Calculated properties

When Co1 Ge1 Sc1 (space group #62) is calculated with r2SCAN, the unit cell volume is 184.9 Å³ and the number of formula units Z is 4.

When Hg1 Li2 O2 (space group #139) is calculated with r2SCAN+rVV10, the volume of the conventional unit cell (Z = 2) is 137.2 Å³.

We ran r2SCAN on B2 Mn3 U1 (space group #191) and found that its unit cell volume (Z = 1) is 70.80 Å³ and its volume per atom is 11.80 Å³.

When Gd2 Pd1 Ru1 (space group #225) is calculated with r2SCAN, the volume of the unit cell is 333.8 Å³ and the number of atoms in the cell is 16.

When Rh (rhodium) is calculated with PBEsol, the volume of the conventional unit cell (4 atoms) is 53.97 Å³ and the volume per atom is 13.49 Å³.

We ran MACE-MPA-0 (machine-learned potential) on Co1 O6 Zn5 (space group #8) (remark: not the ground state) and found that its unit-cell volume is 297.1 Å³ and its number of atoms in the cell is 24.

When Pt1 Rh2 Sc1 (space group #123) is calculated with PET-OMat-S (machine-learned potential), the volume of the unit cell is 61.66 Å³, the number of atoms in the cell is 4 and the volume per atom is 15.42 Å³.

When Al3 S2 (space group #166) is calculated with r2SCAN, the unit cell volume (hexagonal axes, Z = 3) is 254.7 Å³.